Computed values

formula & method & remark & result \\
\hline
glassy Zr$_{67}$B$_{22}$Nb$_{11}$ & r²SCAN & a learned potential made the glass & specific heat capacity in the harmonic approximation at 500 K 0.323 J/g·K; specific heat capacity in the harmonic approximation at 600 K 0.328 J/g·K \\
glassy Cu$_{50}$Hf$_{50}$ & r²SCAN & a learned potential made the glass & specific heat capacity in the harmonic approximation at 100 K 0.151 J/g·K; specific heat capacity in the harmonic approximation at 150 K 0.177 J/g·K; specific heat capacity in the harmonic approximation at 200 K 0.189 J/g·K; specific heat capacity in the harmonic approximation at 250 K 0.195 J/g·K; specific heat capacity in the harmonic approximation at 300 K 0.198 J/g·K; specific heat capacity in the harmonic approximation at 400 K 0.201 J/g·K \\
B$_{32}$C$_{63}$H$_5$ glass (ρ = 2.732 g/cm³) & r2SCAN+rVV10 & a learned potential made the glass; the glass is under strong stress & specific heat capacity in the harmonic approximation at 100 K 0.110 J/g·K; specific heat capacity in the harmonic approximation at 150 K 0.270 J/g·K; specific heat capacity in the harmonic approximation at 200 K 0.461 J/g·K; specific heat capacity in the harmonic approximation at 250 K 0.661 J/g·K; specific heat capacity in the harmonic approximation at 300 K 0.852 J/g·K; specific heat capacity in the harmonic approximation at 400 K 1.18 J/g·K \\
Si$_{0.51}$Al$_{0.49}$O$_{1.05}$N$_{0.47}$ glass & r2SCAN+rVV10 & a learned potential made the glass & specific heat capacity in the harmonic approximation at 100 K 0.215 J/g·K; specific heat capacity in the harmonic approximation at 150 K 0.378 J/g·K; specific heat capacity in the harmonic approximation at 200 K 0.522 J/g·K; specific heat capacity in the harmonic approximation at 250 K 0.644 J/g·K; specific heat capacity in the harmonic approximation at 300 K 0.744 J/g·K; specific heat capacity in the harmonic approximation at 400 K 0.891 J/g·K \\
B$_{29}$N$_{30}$Si$_{41}$ glass (ρ = 2.800 g/cm³) & r2SCAN+rVV10 & a learned potential made the glass & specific heat capacity in the harmonic approximation at 500 K 1.04 J/g·K; specific heat capacity in the harmonic approximation at 600 K 1.11 J/g·K \\
Al$_2$O$_3$–Sc$_2$O$_3$–SiO$_2$ glass (50 mol% Al$_2$O$_3$, 31.8 mol% Sc$_2$O$_3$, 18.2 mol% SiO$_2$) & r2SCAN+rVV10 & a learned potential made the glass & specific heat capacity in the harmonic approximation at 500 K 0.925 J/g·K; specific heat capacity in the harmonic approximation at 600 K 0.969 J/g·K \\
C$_{13}$H$_{12}$N$_5$Si$_{70}$ glass (ρ = 2.350 g/cm³) & r2SCAN+rVV10 & a learned potential made the glass & specific heat capacity in the harmonic approximation at 500 K 0.943 J/g·K; specific heat capacity in the harmonic approximation at 600 K 0.986 J/g·K \\
Al$_2$O$_3$–SiO$_2$ glass (39.9 mol% Al$_2$O$_3$, 60.1 mol% SiO$_2$) & r2SCAN+rVV10 & a learned potential made the glass & specific heat capacity in the harmonic approximation at 500 K 0.994 J/g·K; specific heat capacity in the harmonic approximation at 600 K 1.05 J/g·K \\
HfO$_2$–Al$_2$O$_3$–SiO$_2$–ZrO$_2$ glass (41.4 mol% HfO$_2$, 18.3 mol% Al$_2$O$_3$, 30.8 mol% SiO$_2$, 9.5 mol% ZrO$_2$) & r2SCAN+rVV10 & a learned potential made the glass & specific heat capacity in the harmonic approximation at 500 K 0.520 J/g·K; specific heat capacity in the harmonic approximation at 600 K 0.545 J/g·K \\
SnO$_2$–SiO$_2$–WO$_3$ glass (57 mol% SnO$_2$, 29 mol% SiO$_2$, 14 mol% WO$_3$) & r2SCAN+rVV10 & a learned potential made the glass & specific heat capacity in the harmonic approximation at 500 K 0.492 J/g·K; specific heat capacity in the harmonic approximation at 600 K 0.514 J/g·K \\
HfO$_2$–La$_2$O$_3$–Al$_2$O$_3$–ZrO$_2$ glass (51.4 mol% HfO$_2$, 21.5 mol% La$_2$O$_3$, 17.4 mol% Al$_2$O$_3$, 9.7 mol% ZrO$_2$) & r2SCAN+rVV10 & a learned potential made the glass & specific heat capacity in the harmonic approximation at 100 K 0.147 J/g·K; specific heat capacity in the harmonic approximation at 150 K 0.217 J/g·K; specific heat capacity in the harmonic approximation at 200 K 0.273 J/g·K; specific heat capacity in the harmonic approximation at 250 K 0.314 J/g·K; specific heat capacity in the harmonic approximation at 300 K 0.344 J/g·K; specific heat capacity in the harmonic approximation at 400 K 0.383 J/g·K \\
Te$_{56}$Sb$_{23}$Ge$_{21}$ glass & r2SCAN+rVV10 & a learned potential made the glass & specific heat capacity in the harmonic approximation at 500 K 0.216 J/g·K; specific heat capacity in the harmonic approximation at 600 K 0.216 J/g·K \\
SiO$_2$–Al$_2$O$_3$–ZrO$_2$ glass (59.4 mol% SiO$_2$, 14.3 mol% Al$_2$O$_3$, 26.3 mol% ZrO$_2$) & r2SCAN+rVV10 & a learned potential made the glass & specific heat capacity in the harmonic approximation at 100 K 0.233 J/g·K; specific heat capacity in the harmonic approximation at 150 K 0.365 J/g·K; specific heat capacity in the harmonic approximation at 200 K 0.474 J/g·K; specific heat capacity in the harmonic approximation at 250 K 0.563 J/g·K; specific heat capacity in the harmonic approximation at 300 K 0.635 J/g·K; specific heat capacity in the harmonic approximation at 400 K 0.741 J/g·K \\
Al$_2$O$_3$–ZrO$_2$–Nb$_2$O$_5$ glass (52.8 mol% Al$_2$O$_3$, 42.5 mol% ZrO$_2$, 4.7 mol% Nb$_2$O$_5$) & r2SCAN+rVV10 & a learned potential made the glass & specific heat capacity in the harmonic approximation at 500 K 0.762 J/g·K; specific heat capacity in the harmonic approximation at 600 K 0.797 J/g·K \\
glassy Zr$_{67}$Co$_{33}$ & r²SCAN & a learned potential made the glass & specific heat capacity in the harmonic approximation at 500 K 0.305 J/g·K; specific heat capacity in the harmonic approximation at 600 K 0.306 J/g·K \\
glassy Co$_{42}$Fe$_{38}$B$_{20}$ & r²SCAN & a learned potential made the glass & specific heat capacity in the harmonic approximation at 100 K 0.230 J/g·K; specific heat capacity in the harmonic approximation at 150 K 0.327 J/g·K; specific heat capacity in the harmonic approximation at 200 K 0.385 J/g·K; specific heat capacity in the harmonic approximation at 250 K 0.422 J/g·K; specific heat capacity in the harmonic approximation at 300 K 0.446 J/g·K; specific heat capacity in the harmonic approximation at 400 K 0.474 J/g·K \\
glassy Fe$_{69}$B$_{18}$Al$_8$Hf$_5$ & r²SCAN & a learned potential made the glass & specific heat capacity in the harmonic approximation at 100 K 0.213 J/g·K; specific heat capacity in the harmonic approximation at 150 K 0.304 J/g·K; specific heat capacity in the harmonic approximation at 200 K 0.359 J/g·K; specific heat capacity in the harmonic approximation at 250 K 0.393 J/g·K; specific heat capacity in the harmonic approximation at 300 K 0.416 J/g·K; specific heat capacity in the harmonic approximation at 400 K 0.442 J/g·K \\
Hf$_{0.5}$La$_{0.39}$Al$_{0.11}$O$_{1.43}$N$_{0.21}$ glass & r2SCAN+rVV10 & a learned potential made the glass & specific heat capacity in the harmonic approximation at 500 K 0.346 J/g·K; specific heat capacity in the harmonic approximation at 600 K 0.356 J/g·K \\
amorphous Fe68B12Nb12Co8 & r²SCAN & a learned potential made the glass & specific heat capacity in the harmonic approximation at 100 K 0.222 J/g·K; specific heat capacity in the harmonic approximation at 150 K 0.307 J/g·K; specific heat capacity in the harmonic approximation at 200 K 0.355 J/g·K; specific heat capacity in the harmonic approximation at 250 K 0.384 J/g·K; specific heat capacity in the harmonic approximation at 300 K 0.402 J/g·K; specific heat capacity in the harmonic approximation at 400 K 0.422 J/g·K \\
HfO$_2$-ZrO$_2$-SiO$_2$ glass (molar ratio 55:29:16) & r2SCAN+rVV10 & a learned potential made the glass & specific heat capacity in the harmonic approximation at 100 K 0.136 J/g·K; specific heat capacity in the harmonic approximation at 150 K 0.208 J/g·K; specific heat capacity in the harmonic approximation at 200 K 0.264 J/g·K; specific heat capacity in the harmonic approximation at 250 K 0.307 J/g·K; specific heat capacity in the harmonic approximation at 300 K 0.339 J/g·K; specific heat capacity in the harmonic approximation at 400 K 0.382 J/g·K \\
HfO$_2$-WO$_3$ glass (molar ratio 83:17) & r2SCAN+rVV10 & a learned potential made the glass & specific heat capacity in the harmonic approximation at 100 K 0.121 J/g·K; specific heat capacity in the harmonic approximation at 150 K 0.177 J/g·K; specific heat capacity in the harmonic approximation at 200 K 0.220 J/g·K; specific heat capacity in the harmonic approximation at 250 K 0.253 J/g·K; specific heat capacity in the harmonic approximation at 300 K 0.277 J/g·K; specific heat capacity in the harmonic approximation at 400 K 0.309 J/g·K \\
Ga$_2$O$_3$–SiO$_2$–WO$_3$ glass (35.1 mol% Ga$_2$O$_3$, 37.8 mol% SiO$_2$, 27 mol% WO$_3$) & r2SCAN+rVV10 & a learned potential made the glass; the cells have voids & specific heat capacity in the harmonic approximation at 100 K 0.194 J/g·K; specific heat capacity in the harmonic approximation at 150 K 0.283 J/g·K; specific heat capacity in the harmonic approximation at 200 K 0.353 J/g·K; specific heat capacity in the harmonic approximation at 250 K 0.408 J/g·K; specific heat capacity in the harmonic approximation at 300 K 0.452 J/g·K; specific heat capacity in the harmonic approximation at 400 K 0.514 J/g·K \\
amorphous Zr77Ni9P8Ta6 & r²SCAN & a learned potential made the glass & specific heat capacity in the harmonic approximation at 100 K 0.195 J/g·K; specific heat capacity in the harmonic approximation at 150 K 0.235 J/g·K; specific heat capacity in the harmonic approximation at 200 K 0.253 J/g·K; specific heat capacity in the harmonic approximation at 250 K 0.262 J/g·K; specific heat capacity in the harmonic approximation at 300 K 0.267 J/g·K; specific heat capacity in the harmonic approximation at 400 K 0.273 J/g·K \\
glassy Fe$_{74}$P$_{18}$B$_8$ & r²SCAN & a learned potential made the glass & specific heat capacity in the harmonic approximation at 500 K 0.498 J/g·K; specific heat capacity in the harmonic approximation at 600 K 0.505 J/g·K \\